DFT results

## L12 NbIr3, at the lattice parameters of HfIr3
PBEsol results
avg. NN distance rNN: 2.772 angstrom
mean bond length between the Nb site and its 12 nearest neighbours: 2.772 angstrom

## ordered Cd0.2Zn0.8Te (space group I-4m2), (100) slab, d_slab = 6.6 Å
PBE results
avg. NN distance rNN: 2.662 angstrom
film thickness (nucleus to nucleus): 4.982 angstrom
minimum nearest-neighbour distance: 2.629 angstrom

## Mo (space group Im-3m), +3% shear strain between [001] and [110]
PBEsol results
avg. NN distance rNN: 2.672 angstrom
minimum distance from Mo to its nearest neighbors: 2.672 angstrom
longest Mo bond length in the first coordination shell: 2.748 angstrom

## YAlN2 (space group P3m1), (11-20) surface, 6.9 Å film
PBEsol results
avg. NN distance rNN: 1.965 angstrom
film thickness (nucleus to nucleus): 5.748 angstrom
minimum nearest-neighbour distance: 1.806 angstrom

## Al3N2P (space group P3m1), at the lattice parameters of Ga3N2P
PBEsol results
avg. NN distance rNN: 1.993 angstrom
d_avg (Al site to first-shell neighbours): 2.004 angstrom

## gallium antimonide, -3.6% (001) biaxial strain, out-of-plane dimension fixed
PBEsol results
avg. NN distance rNN: 2.583 angstrom
minimum distance from Sb to its nearest neighbors: 2.583 angstrom
longest Sb bond length in the first coordination shell: 2.583 angstrom

## tantalum tungsten molybdenum phosphide (TaWMoP3) (space group P3m1), (11-20) slab, d_slab = 8.1 Å
PBEsol results
avg. NN distance rNN: 2.414 angstrom
film thickness (nucleus to nucleus): 6.739 angstrom
minimum nearest-neighbour distance: 2.348 angstrom

## Janus SnSSe (space group P3m1), sheet, 2 layers
PBE+D3(BJ) results
avg. NN distance rNN: 2.642 angstrom
out-of-plane distance between the outermost atoms: 8.987 angstrom
mean spacing of neighbouring layers: 5.910 angstrom

## CsN2 (space group I4/mmm), on the lattice of CsO2
r2SCAN results
avg. NN distance rNN: 1.784 angstrom
d_avg (N site to first-shell neighbours): 1.155 angstrom

## NbSnS3Se (space group Cm), sheet, 2 layers
r2SCAN+D3(BJ) results
avg. NN distance rNN: 2.476 angstrom
out-of-plane distance between the outermost atoms: 8.996 angstrom
mean spacing of neighbouring layers: 5.908 angstrom

## ferrous iodide (space group P-3m1), sheet, 2-layer-thick film
rev-vdW-DF2 results
avg. NN distance rNN: 2.803 angstrom
out-of-plane distance between the outermost atoms: 9.977 angstrom
mean spacing of neighbouring layers: 6.731 angstrom

## hafnium niobium nitride (HfNb2N3) (space group I4/mmm), at the lattice parameters of HfZr2N3
PBEsol results
avg. NN distance rNN: 2.204 angstrom
mean bond length between the Nb site and its 6 nearest neighbours: 2.287 angstrom

## PdSbS (space group P213), on the lattice of NiSbS
PBEsol results
avg. NN distance rNN: 2.391 angstrom
mean bond length between the Pd site and its 6 nearest neighbours: 2.441 angstrom

## HfAg2In (space group Fm-3m), on the lattice of HfCu2In
PBEsol results
avg. NN distance rNN: 2.733 angstrom
mean bond length between the Ag site and its 8 nearest neighbours: 2.733 angstrom

## NaNO2 (space group Imm2), +0.75% shear strain between [010] and [100]
r2SCAN results
avg. NN distance rNN: 1.555 angstrom
longest Na bond length in the first coordination shell: 2.550 angstrom

## WSTe (space group P-3m1), sheet, 2-layer-thick film
PBE+D3(BJ) results
avg. NN distance rNN: 2.524 angstrom
out-of-plane distance between the outermost atoms: 9.732 angstrom
mean spacing of neighbouring layers: 6.182 angstrom

## sodium bromide (space group Cmcm), at the lattice parameters of InBr
PBEsol results
avg. NN distance rNN: 2.831 angstrom
mean bond length between the Na site and its 9 nearest neighbours: 3.472 angstrom

## ruthenium aluminide (space group P63/mmc), at the lattice parameters of AgAl
PBEsol results
avg. NN distance rNN: 2.772 angstrom
mean bond length between the Ru site and its 12 nearest neighbours: 2.844 angstrom

## manganese cobalt iron oxide (MnCoFe4O8) (space group F-43m)
PBE results
remark: doubtful
avg. NN distance rNN: 1.947 angstrom
mean bond length at the Co site for 4-fold coordination: 1.938 angstrom

## TiSiC2 (space group R3m), +1.5% (0001) biaxial strain, out-of-plane dimension fixed
PBEsol results
avg. NN distance rNN: 1.943 angstrom
minimum distance from C to its nearest neighbors: 1.910 angstrom
longest C bond length in the first coordination shell: 2.077 angstrom

## BeO (space group P42/mnm), +1.5% shear strain between [100] and [001]
PBEsol results
avg. NN distance rNN: 1.615 angstrom
minimum distance from Be to its nearest neighbors: 1.615 angstrom
longest Be bond length in the first coordination shell: 1.671 angstrom

## TiPd2Al intermetallic (space group Fm-3m), at the lattice parameters of ZrPd2Al
PBEsol results
avg. NN distance rNN: 2.765 angstrom
mean bond length between the Ti site and its 8 nearest neighbours: 2.765 angstrom

## hafnium nickel germanide (HfNiGe) (space group F-43m), -3.6% (001) biaxial strain, out-of-plane dimension fixed
PBEsol results
avg. NN distance rNN: 2.444 angstrom
minimum distance from Ni to its nearest neighbors: 2.444 angstrom
longest Ni bond length in the first coordination shell: 2.444 angstrom

## gold antimonide (AuSb), sheet
PBE results
avg. NN distance rNN: 2.735 angstrom
out-of-plane distance between the outermost atoms: 2.722 angstrom
lattice parameter a: 4.744 angstrom
mean bond length between the Au site and its 8 nearest neighbours: 3.045 angstrom